At the MACE-MPA-0 (machine-learned potential) level, LaZnSi (I41md) shows a conventional cell volume (Z = 4) of 268.9 Å³ and a volume per atom of 22.41 Å³.

At the r2SCAN+rVV10 level, C22H24Cd2N6O14 (P-1) shows a conventional cell volume of 638.5 Å³ and a number of atoms in the cell of 68.

At the r²SCAN level, TiCu3Ag5 (Imm2) shows a conventional cell volume of 277.6 Å³, a number of formula units Z of 2 and a volume per atom of 15.42 Å³.

At the PBEsol level, Cd4 La1 Zn1 (Pmma) shows a conventional cell volume (12 atoms) of 267.5 Å³ and a volume per atom of 22.29 Å³.

At the HSE06 level, Cd3 Hg1 Te6 Zn2 (P3m1) shows a conventional cell volume of 398.5 Å³ and a number of formula units Z of 1.

At the PBEsol level, monoclinic KO3Cl (P21/m) shows a conventional cell volume of 172.5 Å³ and a number of formula units Z of 2.

According to r²SCAN, Co4 Ga1 Si3 Sr2 (P4mm) has a conventional cell volume (10 atoms) of 168.6 Å³ and a volume per atom of 16.86 Å³.

According to PBEsol, ordered AsSbSe0.5Te2.5 (Cm) has a conventional cell volume (20 atoms) of 569.8 Å³.

According to r²SCAN, Fe1 O4 Sr2 (I4/mmm) has a conventional cell volume of 182.6 Å³, a number of atoms in the cell of 14 and a volume per atom of 13.04 Å³.

At the r²SCAN level, W2ReRh3 (P2/m) shows a conventional cell volume (Z = 1) of 86.46 Å³ and a volume per atom of 14.41 Å³.

At the MS-PBEl level, As1 Mg2 Pd3 (R-3m) shows a conventional cell volume (hexagonal axes, Z = 3) of 297.8 Å³ and a volume per atom of 16.54 Å³.

According to SevenNet-l3i5 (machine-learned potential), Ga1 O6 Ti3 (R3) has a conventional cell volume (hexagonal axes, Z = 3) of 317.4 Å³.